{"compound": "HfRh₆Sb", "space_group": "P4/mmm", "method": "DFT-r2SCAN", "absorption of a small sphere in water (400 to 700 nm) [μm²/μm³]": 11, "absorption of a small sphere in water (700 to 1350 nm) [μm²/μm³]": 3.0}
{"compound": "As₂Te₅", "space_group": "Fdd2", "method": "r2SCAN+rVV10", "calculated band gap [eV]": 0.97}
{"compound": "ordered BeTe₀.₇₅Se₀.₂₅", "space_group": "P-4m2", "system": "missing Se atom (V_Se)", "method": "r2SCAN with HSE06 band edges", "transition level above valence band (+2/+1) [eV]": 1.36, "transition level below conduction band (+2/+1) [eV]": 1.27, "transition level above valence band (+1/0) [eV]": 1.56, "transition level below conduction band (+1/0) [eV]": 1.07, "transition level above valence band (0/-2) [eV]": 2.12, "transition level below conduction band (0/-2) [eV]": 0.51}
{"compound": "Mohr's salt ((NH₄)₂Fe(SO₄)₂·6H₂O)", "method": "r2SCAN+U+rVV10", "distance to the next valence band of its spin [eV]": 0.00, "distance to the valence top of the other spin [eV]": 1.40}
{"compound": "AgPdZr(11-20)", "space_group": "P6₃/mmc", "system": "9.4 Å thick", "method": "DFT (LDA)", "remark": "doubtful: it includes the strain energy of another functional's geometry", "surface energy [J/m²]": 1.82}
{"compound": "Al₄Ni₂PdRu", "space_group": "R-3m", "method": "DFT-r2SCAN", "width of hyperbolic range [eV]": 0.00, "mean interband ε2 from 800 to 2500 nm": 33}
{"compound": "HfGa₃ on a diamond(110) substrate", "method": "r2SCAN with HSE06 band edges", "remark": "this method failed its lab check", "electron barrier [eV]": 4.21, "hole barrier [eV]": 1.09}
{"compound": "GePt₆Rh", "space_group": "Fmmm", "method": "DFT-r2SCAN", "interband ε2 (3 eV)": 13, "interband ε2 (5 eV)": 6.8}
{"compound": "Ca₃MoO₆", "space_group": "C2/m", "method": "DFT-r2SCAN", "hole mass (at 21° from [101]) [m_e]": 5.8, "hole mass (at 13° from [10−1]) [m_e]": 6.5, "hole mass (along b) [m_e]": 9.2}
{"compound": "GeSe2", "space_group": "Fdd2", "system": "Ga on Ge's site, site 8a at 0 0 0", "method": "r2SCAN+rVV10 with HSE06 band edges", "remark": "further charges may be stable", "zero phonon line (electron capture at charge 0) [eV]": 1.71, "relaxation energy (electron capture at charge 0) [eV]": 0.32, "mean phonon energy (electron capture at charge 0) [meV]": 24, "classical barrier to nonradiative capture (electron capture at charge 0) [eV]": 1.54, "emission peak if radiative (electron capture at charge 0) [eV]": 1.40, "emission width at 300 K (electron capture at charge 0) [eV]": 0.31}
{"compound": "AcNiPuS₄", "space_group": "P-1", "method": "DFT-r2SCAN", "magnetic moment [μB per atom]": 0.00}
{"compound": "Ag2BiO3", "space_group": "Pnn2", "system": "electrons", "method": "r2SCAN with spin–orbit coupling", "remark": "The undoped crystal's own electrons and holes change the coefficient by 10 μV/K or more up to 10¹⁹ per cm³ at 900 K, and the second set's often at heavier doping and lower temperature too. Those values, of which some even have their sign reversed, hang on the gap, and on giving electrons and holes the same relaxation time. r2SCAN usually makes a gap too narrow. HSE06 gives these bands a gap of 1.50 eV", "Seebeck coefficient at 300 K (doping 1e+18 per cm³) [μV/K]": -657, "Seebeck coefficient at 300 K (doping 1e+19 per cm³) [μV/K]": -459, "Seebeck coefficient at 300 K (doping 1e+20 per cm³) [μV/K]": -263, "Seebeck coefficient at 300 K (doping 1e+21 per cm³) [μV/K]": -81}
{"compound": "Ni₂Y₃", "space_group": "Cmmm", "method": "DFT-r2SCAN", "unscreened plasma energy of free electrons [eV]": 3.42, "least unscreened plasma energy over polarisations [eV]": 2.71, "lowest plasmon [eV]": 12.26, "plasmonic quality −ε1/ε2 at 633 nm": 0.26, "sunlight absorbed by an opaque piece [%]": 41, "daylight through a 10 nm film [%]": 27}
{"compound": "CSeY₂", "space_group": "R-3m", "system": "for T = 600 K", "method": "DFT-r2SCAN", "median free path (heat carriers) [nm]": 10, "median speed (heat carriers) [km/s]": 2.9, "median lifetime (heat carriers) [ps]": 3.9}
{"compound": "double hexagonal close-packed Ce", "space_group": "P6₃/mmc", "method": "DFT-r2SCAN", "mean interband ε2 from 800 to 2500 nm": 92}
{"compound": "Mo₂P₄TaZr", "space_group": "Amm2", "method": "PET-OMat-S (machine-learned potential)", "lowest optical phonon at the zone centre (negative if imaginary) [cm⁻¹]": 119.5}
{"compound": "Pd2Se3", "space_group": "R-3c", "method": "DFT-r2SCAN", "field gradient Vzz (Se) [×10²¹ V/m²]": -19.4, "field gradient's asymmetry (Se)": 0.05}
{"compound": "CuInS₂(110) on a LaN(100) substrate", "method": "r2SCAN+rVV10 with HSE06 band edges", "valence offset (film less substrate) [eV]": 0.215, "conduction offset (film less substrate) [eV]": 0.761}
{"compound": "C₁₆H₁₄O₂", "space_group": "P2₁2₁2", "method": "r2SCAN+rVV10", "mean Bader basin volume (C) [Å³]": 10.3, "mean Bader basin volume (H) [Å³]": 6.2, "mean Bader basin volume (O) [Å³]": 18.3}
{"compound": "HfLi₆N₆Zr₂", "space_group": "P-31m", "method": "DFT-HSE06", "calculated band gap [eV]": 2.81}
{"compound": "alpha-CaCr₂O₄", "method": "r2SCAN+U", "bulk over shear modulus": 2.01, "longitudinal sound speed [km/s]": 7.48, "transverse sound speed [km/s]": 4.09, "mean sound speed [km/s]": 4.56, "Debye temperature [K]": 598, "minimum lattice thermal conductivity [W/(m K)]": 1.7}
{"compound": "In₃IrRhTi₃", "space_group": "P3", "method": "DFT-r2SCAN", "lattice constant a [Å]": 7.314, "lattice constant c [Å]": 3.044}
{"compound": "Co₄HfPd", "space_group": "F-43m", "method": "DFT-r2SCAN", "permittivity at 633 nm (ε1)": -6.4, "permittivity at 633 nm (ε2)": 18}
{"compound": "P63/mmc PtSn(10-11) on P-3m1 TiS2(0001)", "method": "r2SCAN+rVV10", "remark": "this method failed a lab check: work of separation", "work of separation [J/m²]": 1.16}